Computed values

r²SCAN+rVV10 gives NaMg₃InTe₅ (sodium magnesium indium telluride) (space group P2₁) a heat of formation of -0.89 eV atom⁻¹.

SevenNet-0 (machine-learned potential) gives CSi₇ (space group I4̄2m) an atomic volume of 17.5 A^3/atom.

DFT (PBEsol) predicts that rhombohedral perovskite KNbO₃ (+0.5% strain applied along the [0001] axis) has a strain energy of 0.155 meV per atom and a uniaxial stress (+ tensile, − compressive) of 1.029 GPa.

DFT (PBEsol) predicts that HfNbN (hafnium niobium nitride) (space group P4/nmm) has a lowest ω_opt(Γ) (< 0 if imaginary) of 121.3 1/cm, a phonon resistivity ρph perpendicular to c at T = 300 K of 21.48 μΩ·cm, a phonon-induced electrical resistivity in the c direction at 300 K of 34.22 μΩ·cm, a λe-ph of 0.510 and a conduction-electron mean free path at 300 K of 5.628 nm.

r²SCAN+U gives NiCoF₆ (nickel cobalt fluoride) (space group R3̄) a mass per unit volume of 4.39 g/cm3.

r2SCAN meta-GGA gives CdGe(PO₄)₂ (space group C2/m) an atomic volume of 11.4 A^3/atom.

vdW-DF3-opt2 gives ArHgAs₄O₆ (space group P6/mmm) a mass per unit volume of 3.74 g/cm3 and an energy above the convex hull of competing phases of 158 meV per atom.

MACE-MPA-0 (machine-learned potential) gives ordered Ge₀.₈₇₅Sn₀.₁₂₅ (space group P3m1) a VRH shear modulus G of 34.89 GPa, a Young's modulus E in the Hill approximation of 89.22 GPa, an elastic stiffness constant C11 of 114.7 GPa, an elastic stiffness constant C12 of 45.84 GPa, an elastic stiffness constant C13 of 37.07 GPa and an elastic stiffness constant C33 of 135.7 GPa.